Simulation summary

* La2CoGaC (P4/mmm, no. 123): r2SCAN La 5d partial density of states at the Fermi level per eV per La atom 0.42, La 4f partial density of states at the Fermi level per eV per La atom 0.077, Co 3d partial density of states at the Fermi level per eV per Co atom 0.42, Ga 4s partial density of states at the Fermi level per eV per Ga atom 0.036, Ga 4p partial density of states at the Fermi level per eV per Ga atom 0.50, C 2p partial density of states at the Fermi level per eV per C atom 0.11
* In2Mo2O7 (I-4, no. 82): r2SCAN+U bulk modulus 143 GPa